Q: What does r2SCAN, harmonic give for orthorhombic ZnTi4N3 (space group Cmcm)?
A: The upper-to-lower edge frequency ratio of the lowest phonon band gap (r2SCAN, 1 if no gap) is 1.36, the DFT-r2SCAN zero point energy is 65.9 meV/atom, the phonon entropy at 298 K calculated with r2SCAN is 145.6 J/(mol K) and the r2SCAN harmonic volumetric specific heat at 298 K is 2.893 MJ/(m³·K).

Task: estimate the r2SCAN, harmonic result for trigonal CsK8Br (space group P3m1) (remark: relaxed again to a volume 8% larger than its try's).
Answer: upper-to-lower edge frequency ratio of the lowest phonon band gap (r2SCAN, 1 if no gap) 1, DFT-r2SCAN zero point energy 10.0 meV/atom and phonon entropy at 298 K calculated with r2SCAN 607 J/(mol K)

Q: What does r2SCAN, harmonic give for tetragonal HfNi2B2 (space group I4/mmm)?
A: The upper-to-lower edge frequency ratio of the lowest phonon band gap (r2SCAN, 1 if no gap) is 1.33, the DFT-r2SCAN zero point energy is 61.4 meV/atom and the phonon entropy at 298 K calculated with r2SCAN is 100.5 J/(mol K).

Task: estimate the r2SCAN, harmonic result for monoclinic CaAg3In2 (space group C2/m).
Answer: upper-to-lower edge frequency ratio of the lowest phonon band gap (r2SCAN, 1 if no gap) 1, DFT-r2SCAN zero point energy 18.8 meV/atom and phonon entropy at 298 K calculated with r2SCAN 278.4 J/(mol K)

Q: What does harmonic phonons (r2SCAN, with PBEsol+U's Born charges) give for cubic RaTcO3 (space group Pm-3m)?
A: The upper-to-lower edge frequency ratio of the lowest phonon band gap (r2SCAN, 1 if no gap) is 1.14, the DFT-r2SCAN zero point energy is 56.1 meV/atom, the phonon entropy at 298 K calculated with r2SCAN is 112.5 J/(mol K), the harmonic phonon specific heat C_ph at 298 K using the r2SCAN functional is 102.0 J/(mol K) and the r2SCAN ω_tilt of the octahedra (imaginary shown as negative) is 208 cm⁻¹.

Task: estimate the r2SCAN, harmonic result for monoclinic GaAlTe3 (space group Cc).
Answer: upper-to-lower edge frequency ratio of the lowest phonon band gap (r2SCAN, 1 if no gap) 1.08, DFT-r2SCAN zero point energy 27.3 meV/atom and phonon entropy at 298 K calculated with r2SCAN 200.0 J/(mol K)

Task: estimate the r2SCAN, harmonic result for orthorhombic TaO(AsO4) (space group Cmc21).
Answer: upper-to-lower edge frequency ratio of the lowest phonon band gap (r2SCAN, 1 if no gap) 1.02, DFT-r2SCAN zero point energy 75.7 meV/atom and phonon entropy at 298 K calculated with r2SCAN 137.2 J/(mol K)

Q: What does r2SCAN+rVV10, harmonic give for tetragonal MgCdTe2 (space group P-4m2)?
A: The upper-to-lower edge frequency ratio of the lowest phonon band gap (r2SCAN, 1 if no gap) is 1.46, the DFT-r2SCAN zero point energy is 24.3 meV/atom and the phonon entropy at 298 K calculated with r2SCAN is 170.8 J/(mol K).